DFT results

Calculations on orthorhombic perovskite NdRhO₃ with HSE06 (remark: 4f levels left out) yield a calculated least direct gap of 2.27 eV and a calculated band gap with spin-orbit coupling of 2.25 eV. Calculations on Ba₃MnPaS₆ (R3̄c, rhombohedral) with r2SCAN+rVV10 yield a calculated least direct gap of 0.54 eV. With r2SCAN, we obtain for Ti2SnO6 (P-31m) a calculated least direct gap of 2.86 eV and a calculated band gap with spin-orbit coupling of 2.40 eV. With HSE06, we obtain for CsKPbO₃ (Cmcm, orthorhombic) a calculated least direct gap of 2.71 eV, a calculated band gap with spin-orbit coupling of 2.71 eV and a calculated least direct gap with spin-orbit coupling of 2.71 eV. Calculations on Li₄VF₇ (F4̄3m, cubic) with r2SCAN+U yield a calculated least direct gap of 1.94 eV. With HSE06, we obtain for CoH₄C₆O₃ (P1̄, triclinic) a calculated least direct gap of 4.26 eV and a calculated band gap with spin-orbit coupling of 4.24 eV. Calculations on Li₃Y₃ZrSe₈ (R3̄m, rhombohedral) with HSE06 yield a calculated least direct gap of 2.00 eV, a calculated band gap with spin-orbit coupling of 1.86 eV and a calculated least direct gap with spin-orbit coupling of 1.86 eV. Calculations on Lu3(SeO3)4F (P63) with HSE06 yield a calculated least direct gap of 6.25 eV and a calculated band gap with spin-orbit coupling of 6.19 eV. With HSE06, we obtain for SrAgCrF₆ (P2₁/c, monoclinic) a calculated least direct gap of 5.15 eV. With HSE06, we obtain for KTaWO₆ (Ima2, orthorhombic) a calculated least direct gap of 4.98 eV, a calculated band gap with spin-orbit coupling of 4.72 eV and a calculated least direct gap with spin-orbit coupling of 4.91 eV. Calculations on Zn₂PN₃ (Cmc2₁, orthorhombic) with revPBE+D3 yield a calculated least direct gap of 3.43 eV. Calculations on Li5Pt2H9 (I4/mcm) with HSE06 yield a calculated least direct gap of 1.81 eV, a calculated band gap with spin-orbit coupling of 0.78 eV and a calculated least direct gap with spin-orbit coupling of 1.82 eV. With HSE06, we obtain for U2O(PO4)2 (Cmce) a calculated least direct gap of 3.58 eV. Calculations on La₉Ta₂PoO₂₁ (P1, triclinic) with r2SCANh yield a calculated least direct gap of 3.36 eV, a density of 7.05 g/cm³ and an energy above competing phases of 25 meV/atom. Calculations on ytterbium dichloride (P4₂/mnm, tetragonal) with HSE06 yield a calculated least direct gap of 3.20 eV, a calculated band gap with spin-orbit coupling of 2.56 eV, a density of 4.52 g/cm³ and an energy above competing phases of -299 meV/atom. In experiments on YbCl2 (SrI2 type, Pbca), the density is 5.272 g/cm³ (298 K, X-ray diffraction). Calculations on InSi2P (Pca21) with r2SCAN+rVV10 yield a calculated least direct gap of 1.10 eV. Calculations on Rb2K3InBr6 (C2/m) with HSE06 yield a calculated least direct gap of 4.11 eV and a calculated band gap with spin-orbit coupling of 4.02 eV. Calculations on La₅Ti₄O₁₅ (P2₁/c, monoclinic) with HSE06 yield a calculated least direct gap of 0.53 eV. Calculations on ZnHCl (P2₁/c, monoclinic) with HSE06 yield a calculated least direct gap of 5.23 eV and a calculated band gap with spin-orbit coupling of 5.13 eV. With r2SCAN, we obtain for NaCaHCl₂ (P4/nmm, tetragonal) a calculated least direct gap of 4.53 eV. With HSE06, we obtain for YHBr₃ (P2/c, monoclinic) a calculated least direct gap of 5.11 eV and a calculated band gap with spin-orbit coupling of 5.03 eV. Calculations on Be2CoF6 (C2/c) with HSE06 yield a calculated least direct gap of 5.31 eV. Calculations on C₂₄H₁₆HgMn₂N₄S₆Sb₂ (P1̄, triclinic) with HSE06 yield a calculated least direct gap of 2.04 eV and a calculated band gap with spin-orbit coupling of 2.01 eV. With HSE06, we obtain for KFe(SeO₄)₂ (R3̄, rhombohedral) a calculated least direct gap of 3.97 eV. With PBE0, we obtain for PbCl2-type thorium(IV) sulfide a calculated least direct gap of 2.46 eV. With HSE06, we obtain for InAlTe3 (Cc) a calculated least direct gap of 1.86 eV, a calculated band gap with spin-orbit coupling of 1.43 eV and a calculated least direct gap with spin-orbit coupling of 1.66 eV. Calculations on Sr₄Zr₃O₁₀ (I4/mmm, tetragonal) with HSE06 yield a calculated least direct gap of 5.09 eV. With HSE06, we obtain for Zn₃MnSe₄ (P4̄3m, cubic) a calculated least direct gap of 2.41 eV. Calculations on K₂PrI₅ (Pnma, orthorhombic) with HSE06 (remark: 4f levels left out) yield a calculated least direct gap of 3.96 eV, a calculated band gap with spin-orbit coupling of 3.57 eV and a calculated least direct gap with spin-orbit coupling of 3.65 eV. Calculations on Er₇C₂NI₁₂ (P1̄, triclinic) with HSE06 (remark: 4f levels left out) yield a calculated least direct gap of 1.83 eV, a calculated band gap with spin-orbit coupling of 1.81 eV and a calculated least direct gap with spin-orbit coupling of 1.82 eV. With r2SCAN, we obtain for dimagnesium silicate (I4̄2d, tetragonal) a calculated least direct gap of 5.40 eV. In experiments on Mg2SiO4 (forsterite, Pnma), the band gap is 8.7 eV (300 K, normal-incidence specular reflectance). With HSE06, we obtain for Li2ZnSiO4 (Pc) a calculated least direct gap of 6.05 eV and a density of 3.47 g/cm³.